DFT results

* CsNaTiS₃ (space group #15): r2SCAN+rVV10 volume 26.1 Å³/atom
* Cu₈Sn₃GeS₁₂ (space group #1): HSE06 hybrid DFT volume 19.9 Å³/atom